Simulation summary

Mn₆Co₅Ge (Cmmm, no. 65)
functional: r2SCAN meta-GGA
site-projected magnetic moment of Ge: -0.15 μ_B

a-Y₀.₆Si₀.₄O₁.₇/4H-SiC insulator-semiconductor interface
functional: r²SCAN with hybrid band edges
remark: a learned potential made the glass
hole injection barrier: 2.44 eV

amorphous Se-Ga-Sb (28 at.% Ga and 12 at.% Sb, balance Se)
functional: r²SCAN+rVV10
remark: a learned potential made the glass
isochoric specific heat capacity from harmonic phonons at 100 K: 0.213 J g⁻¹ K⁻¹
isochoric specific heat capacity from harmonic phonons at 150 K: 0.255 J g⁻¹ K⁻¹
isochoric specific heat capacity from harmonic phonons at 200 K: 0.274 J g⁻¹ K⁻¹
isochoric specific heat capacity from harmonic phonons at 250 K: 0.285 J g⁻¹ K⁻¹
isochoric specific heat capacity from harmonic phonons at 300 K: 0.291 J g⁻¹ K⁻¹
isochoric specific heat capacity from harmonic phonons at 400 K: 0.297 J g⁻¹ K⁻¹

InScN2 (P-3m1), P-3m1 order with 25% unlike pairs
functional: r2SCAN meta-GGA
formation energy from the elements: -1.05 eV per atom